r2SCAN+rVV10 run on K2PrCl5 [Pnma] finished: constant-volume heat capacity (Cv, 50 K) = 74.4 J/(mol K), constant-volume heat capacity (Cv, 100 K) = 142.4 J/(mol K), constant-volume heat capacity (Cv, 200 K) = 181.6 J/(mol K), constant-volume heat capacity (Cv, 298 K) = 191.2 J/(mol K), constant-volume heat capacity (Cv, 600 K) = 197.6 J/(mol K), constant-volume heat capacity (Cv, 1000 K) = 198.4 J/(mol K)
DFT (r2SCAN) run on GaNb3(PO4)6 [R3] finished: constant-volume heat capacity (Cv, 50 K) = 82 J/(mol K), constant-volume heat capacity (Cv, 100 K) = 214 J/(mol K), constant-volume heat capacity (Cv, 200 K) = 418 J/(mol K), constant-volume heat capacity (Cv, 298 K) = 544 J/(mol K), constant-volume heat capacity (Cv, 600 K) = 728 J/(mol K), constant-volume heat capacity (Cv, 1000 K) = 796 J/(mol K)
r2SCAN+rVV10 run on Tl₃TaSe₄ (thallium tantalum selenide) [No. 217] finished: constant-volume heat capacity (Cv, 50 K) = 124.8 J/(mol K), constant-volume heat capacity (Cv, 100 K) = 164.0 J/(mol K), constant-volume heat capacity (Cv, 200 K) = 187.2 J/(mol K), constant-volume heat capacity (Cv, 298 K) = 193.6 J/(mol K), constant-volume heat capacity (Cv, 600 K) = 198.4 J/(mol K), constant-volume heat capacity (Cv, 1000 K) = 199.2 J/(mol K)
DFT (r2SCAN) run on Rb₂Cu(H₂P₂O₇)₂·2H₂O [No. 2] finished: constant-volume heat capacity (Cv, 50 K) = 112 J/(mol K), constant-volume heat capacity (Cv, 100 K) = 211 J/(mol K), constant-volume heat capacity (Cv, 200 K) = 341 J/(mol K), constant-volume heat capacity (Cv, 298 K) = 434 J/(mol K), constant-volume heat capacity (Cv, 600 K) = 589 J/(mol K), constant-volume heat capacity (Cv, 1000 K) = 673 J/(mol K)
DFT (r2SCAN) run on Li-natrolite (Li₂Al₂Si₃O₁₀·2H₂O) finished: constant-volume heat capacity (Cv, 50 K) = 48 J/(mol K), constant-volume heat capacity (Cv, 100 K) = 136 J/(mol K), constant-volume heat capacity (Cv, 200 K) = 262 J/(mol K), constant-volume heat capacity (Cv, 298 K) = 343 J/(mol K), constant-volume heat capacity (Cv, 600 K) = 462 J/(mol K), constant-volume heat capacity (Cv, 1000 K) = 513 J/(mol K)
DFT (r2SCAN) run on EuIrGe₂ [No. 63] finished: constant-volume heat capacity (Cv, 50 K) = 42.4 J/(mol K), constant-volume heat capacity (Cv, 100 K) = 73.6 J/(mol K), constant-volume heat capacity (Cv, 200 K) = 91.2 J/(mol K), constant-volume heat capacity (Cv, 298 K) = 96.0 J/(mol K), constant-volume heat capacity (Cv, 600 K) = 98.8 J/(mol K), constant-volume heat capacity (Cv, 1000 K) = 99.6 J/(mol K)
DFT (r2SCAN) run on MgZn2P2 [P-3m1] finished: constant-volume heat capacity (Cv, 50 K) = 30.5 J/(mol K), constant-volume heat capacity (Cv, 100 K) = 70.0 J/(mol K), constant-volume heat capacity (Cv, 200 K) = 104.5 J/(mol K), constant-volume heat capacity (Cv, 298 K) = 114.5 J/(mol K), constant-volume heat capacity (Cv, 600 K) = 122.0 J/(mol K), constant-volume heat capacity (Cv, 1000 K) = 124.0 J/(mol K)
DFT (r2SCAN) run on L12 Cu₃Ag finished: constant-volume heat capacity (Cv, 50 K) = 32.0 J/(mol K), constant-volume heat capacity (Cv, 100 K) = 69.2 J/(mol K), constant-volume heat capacity (Cv, 200 K) = 90.4 J/(mol K), constant-volume heat capacity (Cv, 298 K) = 95.2 J/(mol K), constant-volume heat capacity (Cv, 600 K) = 98.8 J/(mol K), constant-volume heat capacity (Cv, 1000 K) = 99.2 J/(mol K)
DFT (r2SCAN) run on BiCuOS (bismuth copper oxysulfide) [No. 129] finished: constant-volume heat capacity (Cv, 50 K) = 34.8 J/(mol K), constant-volume heat capacity (Cv, 100 K) = 60.0 J/(mol K), constant-volume heat capacity (Cv, 200 K) = 82.8 J/(mol K), constant-volume heat capacity (Cv, 298 K) = 91.2 J/(mol K), constant-volume heat capacity (Cv, 600 K) = 97.2 J/(mol K), constant-volume heat capacity (Cv, 1000 K) = 98.8 J/(mol K)
DFT (r2SCAN) run on Ta₆Zn₇ [No. 166] finished: constant-volume heat capacity (Cv, 50 K) = 90 J/(mol K), constant-volume heat capacity (Cv, 100 K) = 213 J/(mol K), constant-volume heat capacity (Cv, 200 K) = 289 J/(mol K), constant-volume heat capacity (Cv, 298 K) = 307 J/(mol K), constant-volume heat capacity (Cv, 600 K) = 320 J/(mol K), constant-volume heat capacity (Cv, 1000 K) = 322 J/(mol K)
DFT (r2SCAN) run on Zn₂(BO₃)(OH) [No. 4] finished: constant-volume heat capacity (Cv, 50 K) = 25.6 J/(mol K), constant-volume heat capacity (Cv, 100 K) = 57.6 J/(mol K), constant-volume heat capacity (Cv, 200 K) = 99.2 J/(mol K), constant-volume heat capacity (Cv, 298 K) = 125.6 J/(mol K), constant-volume heat capacity (Cv, 600 K) = 164.0 J/(mol K), constant-volume heat capacity (Cv, 1000 K) = 181.6 J/(mol K)
DFT (r2SCAN) run on LuBiO2 [R-3m] finished: constant-volume heat capacity (Cv, 50 K) = 29.2 J/(mol K), constant-volume heat capacity (Cv, 100 K) = 49.6 J/(mol K), constant-volume heat capacity (Cv, 200 K) = 75.2 J/(mol K), constant-volume heat capacity (Cv, 298 K) = 86.4 J/(mol K), constant-volume heat capacity (Cv, 600 K) = 96.0 J/(mol K), constant-volume heat capacity (Cv, 1000 K) = 98.4 J/(mol K)